First-principles data

We ran PBEsol on hexagonal Cu3Sn in P63/mmc and found that its volume of the unit cell is 110.8 Å³ and its number of formula units Z is 2.
We ran r2SCAN on orthorhombic Ta5Nb7Re4Os4 in Pmmm and found that its unit-cell volume (20 atoms) is 327.4 Å³.
When Pb5S3Se2 in R-3m is calculated with CAM-B3LYP, the cell volume V (hexagonal axes, 30 atoms) is 854.5 Å³ and the volume per atom is 28.48 Å³.
We ran r²SCAN+rVV10 on orthorhombic silver indium telluride in Pna21 and found that its cell volume V (Z = 4) is 535.7 Å³ and its volume per atom is 33.48 Å³.
We ran PBEsol on cubic NbW2 in Fd-3m and found that its unit cell volume (Z = 8) is 411.8 Å³.
When TiMoVN3 in Imm2 is calculated with PBEsol, the cell volume V (12 atoms) is 110.8 Å³.
We ran r²SCAN+D4 on rhombohedral Mo4P3Te2 in R-3m and found that its unit cell volume (hexagonal axes, 27 atoms) is 483.6 Å³.
We ran MACE-MPA-0 (machine-learned potential) on C15 HfFe2 in Fd-3m and found that its unit-cell volume (Z = 8) is 343.9 Å³.
When cubic Mo6NiRh in Pm-3 is calculated with r2SCAN, the cell volume is 118.8 Å³ and the number of formula units Z is 1.
We ran PET-OMat-S (machine-learned potential) on tetragonal Sc5Ag4Tl in P4/mmm and found that its unit cell volume is 209.6 Å³ and its number of formula units Z is 1.
We ran PET-OMAD-S (machine-learned potential) on tetragonal AsGa2AlP4 in P-4m2 and found that its unit cell volume (Z = 1) is 169.4 Å³.
We ran WC on spinel hafnium(IV) nitride and found that its cell volume V (Z = 8) is 734.3 Å³.
We ran MACE-MPA-0 (machine-learned potential) on Th2S3-type Ti2O3 in Pnma and found that its cell volume (20 atoms) is 182.9 Å³ and its volume per atom is 9.143 Å³.
We ran r2SCAN on trigonal Cs3PbZn2F9 in P-3m1 and found that its cell volume (15 atoms) is 255.2 Å³.
We ran r2SCAN on rhombohedral ZnIn4P4O in R3m and found that its volume of the unit cell (hexagonal axes) is 697.6 Å³ and its number of formula units Z is 3.
We ran r²SCAN+U+rVV10 on orthorhombic W3O8 in Cmmm and found that its conventional cell volume is 591.8 Å³ and its number of atoms in the cell is 44.
When cubic Cr4AgZnS8 in F-43m is calculated with r²SCAN+rVV10, the unit cell volume (Z = 4) is 1010 Å³.
We ran PBEsol on tetragonal Ru4CoPtNi2 in P4/mmm and found that its volume of the conventional unit cell (8 atoms) is 99.98 Å³.
When monoclinic Pt4S3Se3Te2 in Pm is calculated with PBEsol, the cell volume V is 246.2 Å³, the number of formula units Z is 1 and the volume per atom is 20.52 Å³.
We ran rev-vdW-DF2 on tetragonal Na2PtBr4 in I4/m and found that its cell volume (14 atoms) is 399.7 Å³.
When tetragonal TaPd in P4/nmm is calculated with LDA, the unit cell volume (Z = 2) is 62.74 Å³.
We ran WC on tetragonal SrPtGe3 in I4mm and found that its cell volume V is 204.0 Å³ and its number of formula units Z is 2.
When cubic Pt6In2N in Fm-3m is calculated with AM05, the volume of the unit cell is 549.0 Å³ and the number of atoms in the cell is 36.
When KNaZnCdBiSb in P3m1 is calculated with PBEsol, the unit cell volume is 174.6 Å³ and the number of atoms in the cell is 6.